Calculated properties

Compound  Symmetry  Theory  Remark  Calculated energy difference ΔE (absorption onset minus band gap) [eV]  Optical absorption edge at 10 μm⁻¹ (direct transitions only) [eV]  589 nm absorption coefficient due to k-conserving transitions [per μm]  Maximum theoretical PV efficiency for a 0.5-micrometer-thick absorber (direct absorption only) [%]
Tl3LaTb2Te6  C2/m  r2SCAN+rVV10 shifted to the HSE06 gap  4f levels left out  1.31  2.93  0.023  5.5